With Quantum ESPRESSO (PBE, charged gate), we obtain for the H–Si4–NC film strained by +1% and hole-doped to 24.5×10¹² cm⁻² a Stark shift of the band gap of -64 meV. With our DFT code (LDA, rigid bands), we obtain for CH3|Si3|F at +1% strain with 18×10¹² holes per cm² a Stark shift of the band gap of -48 meV, a gate voltage of -0.807 V and a capacitive effective thickness of 1.69 nm.